crystal & symmetry & method & spin moment of Ce [μB] \\
\hline
CeSn3 & #221 & PBE+D3 & 0.57 \\